First-principles data

Formula & Space group & System & Method & Lattice thermal conductivity within one 100 nm grain (a) [W/(m K)] & Lattice thermal conductivity within one 100 nm grain (b) [W/(m K)] & Lattice thermal conductivity within one 100 nm grain (c) [W/(m K)] \\
\hline
yttrium manganese oxide (YMnO3) & P6_3cm & calculated at 600 K & r2SCAN+U & 3.2 & 3.2 & 4.6 \\
Bi2W2O9 & Pbcn & at 300 K & r2SCAN & 1.1 & 2.0 & 2.5 \\
calcium gallium aluminum selenide (CaGaAlSe4) & P4/nbm & calculated at 600 K & r2SCAN+rVV10 & 0.78 & 0.78 & 1.5 \\
calcium palladium telluride (CaPdTe) & P6_3/mmc & calculated at 300 K & r2SCAN & 1.1 & 1.1 & 0.67 \\
PbSrGeO4 & P2_12_12_1 & calculated at 600 K & r2SCAN & 0.85 & 0.84 & 0.92 \\
CuSeO3 & P2_1/c & calculated at 300 K & r2SCAN+rVV10 & 2.9 & 3.3 & 4.6 \\
Janus SnSeS & P3m1 & at 600 K & r2SCAN+rVV10 & 4.0 & 4.0 & 0.50 \\
rubidium lutetium scandium sulfide (Rb2LuScS4) & P-3m1 & calculated at 600 K & r2SCAN+rVV10 & 2.0 & 2.0 & 0.80 \\